Simulation summary

Compound  Symmetry  Functional  Result
ScSe  P63/mmc  DFT-r2SCAN  logarithmic average phonon frequency ω_log in r2SCAN 15.7 meV; r2SCAN London penetration depth λ_L in the clean limit 67 nm; ξ_clean (r²SCAN) 135 nm; relative width of the superconducting gap distribution on the Fermi surface (r2SCAN functional) 59 %; λ_ep⟨(ħω)²⟩ with the r²SCAN functional 193 meV²
YScAl6  P4/mmm  DFT-r2SCAN  logarithmic average phonon frequency ω_log in r2SCAN 26.4 meV; λ_ep⟨(ħω)²⟩ with the r²SCAN functional 198 meV²